Simulation summary

Ca5Mg2Zn (Pbam) by r2SCAN meta-GGA → reflectance (450 nm) 62 %, reflectance (550 nm) 70 %, reflectance (633 nm) 74 %, reflectance (650 nm) 74 %
TaMoRh6 (P-6m2) by SevenNet-0 (machine-learned potential) → energy of formation -0.4 eV/atom
La2Ni3SnGe4 (P-4m2) by r2SCAN meta-GGA → unscreened plasma energy of free electrons 3.73 eV, least unscreened plasma energy over polarisations 2.04 eV, lowest plasmon 15.21 eV, sunlight absorbed by an opaque piece 45 %, daylight through a 10 nm film 25 %, width of hyperbolic range 0.00 eV
Ra2MnS3 (Pnma) by Boltzmann equation in r²SCAN+rVV10 → share of the lattice thermal conductivity that is tunnelling between modes at 300 K by the Boltzmann equation in r2SCAN 4.66 %, mean width of the phonons, as a share of their frequency, at 300 K by the Boltzmann equation in r2SCAN 1.96 %
BaZr2F10 (C2/c), hydrogen at an interstitial site (H_i), Δμ at the growth limit of lowest defect ΔHf by r²SCAN with HSE06 band edges → formation energy with Fermi level in mid gap 0.34 eV
SrAg2MnV2O8 (C2/c) by r²SCAN+U → hole mass (at 5° from the normal to the bc plane) 2.5 m_e, hole mass (along b) 5.9 m_e, hole mass (at 5° from c) 7.5 m_e
CsNaAg2Se2 (P-3m1) by r2SCAN meta-GGA → volume 27 Å³/atom
C20H28N8Na2NiO6 (P-1) by r²SCAN+rVV10 → electrons per atom (filled shells, Ni 3d) 8.2, band centre from the valence band top (filled shells, Ni 3d) -1.57 eV, electrons per atom (filled shells, C 2p) 2.6, band centre from the valence band top (filled shells, C 2p) -5.67 eV, electrons per atom (filled shells, O 2p) 4.7, band centre from the valence band top (filled shells, O 2p) -4.33 eV
SrAgAu2In (I-4m2) by r2SCAN meta-GGA → reflectance (450 nm) 64 %, reflectance (550 nm) 67 %, reflectance (633 nm) 75 %, reflectance (650 nm) 74 %
PbSi6 (P-3m1) by r2SCAN meta-GGA → energy of formation 0.0 eV/atom
Ba2GaSiP (P2_1/m) by r²SCAN+rVV10 → energy above hull 96 meV/atom, cohesive energy 3.95 eV/atom, density 4.23 g/cm³
YbAuBi (P6_3mc) by r²SCAN+rVV10 → colour CIELAB (L*) 76, colour CIELAB (a*) -1, colour CIELAB (b*) -5, colour CIELAB (C*) 5
BaZnOSe (P3m1), T/K = 300 by r2SCAN meta-GGA → median free path (heat carriers) 15 nm, median speed (heat carriers) 2.0 km/s, median lifetime (heat carriers) 6.8 ps
Ni4Rh5Zn (P4/mmm) by r2SCAN meta-GGA → reflectance at 589 nm 73.12 %, refractive index at 193 nm 1.037
SrPd4SnAs2 (P4/mmm) by HSE06 hybrid DFT → calculated band gap with spin-orbit coupling 0.00 eV
Sr2SbBr (R-3m) by DFT (PBEsol) → energy of formation -1.5 eV/atom
K4RaH6 (Cmcm) by r2SCAN meta-GGA → electron density of states mass 0.66 m_e, effective density of conduction states at 300 K 1.3e+19 per cm³, distance to the next conduction band 0.00 eV, hole mass 3.0 m_e, hole density of states mass 7.1 m_e, effective density of valence states at 300 K 4.7e+20 per cm³
BaAsSe3 (P2_1/c), chlorine-on-selenium substitution (Cl_Se), 4e (0.13, 0.19, 0.95) by r²SCAN+rVV10 with HSE06 band edges → transition level above valence band (+1/0) 1.04 eV, transition level below conduction band (+1/0) 1.38 eV, transition level above valence band (0/-1) 1.15 eV, transition level below conduction band (0/-1) 1.27 eV
Co3Pd3Ni(11-20) surface (R3m), 6.5 Å thick film by DFT (PBEsol) → mean distance to the nearest neighbour 2.417 Å, distance between the film's outermost nuclei 5.439 Å, shortest distance between two atoms 2.285 Å
Mg3Ag7Zn2 (I4/mmm) by r2SCAN meta-GGA → resistivity times mean free path along worst axis 10.5 ×10⁻¹⁶ Ω m²
CsAmO4 (P2_1/c) by r2SCAN meta-GGA → shear modulus 27 GPa, Young's modulus 67 GPa
Ag3Co(NH3)2(CN)6 (C2/c) by r²SCAN+rVV10 shifted to the HSE06 gap → refractive index at long wavelengths 1.74, electronic permittivity 3.04, refractive index at 589 nm 1.78, birefringence at long wavelengths 0.050, birefringence at 589 nm 0.054, Abbe number 35
Rb2ZnH4 (Pnma), missing hydrogen atom (v_H), Wyckoff 4c, x = 0.46, y = 0.25, z = 0.59 by r²SCAN with HSE06 band edges → zero phonon line (hole capture at charge 0) 2.95 eV, mean phonon energy (hole capture at charge 0) 76 meV, emission peak if radiative (hole capture at charge 0) 1.99 eV, emission width at 300 K (hole capture at charge 0) 0.67 eV
PrCuS2 (P2_1/c) by HSE06 hybrid DFT (remark: 4f levels left out) → calculated band gap 2.0 eV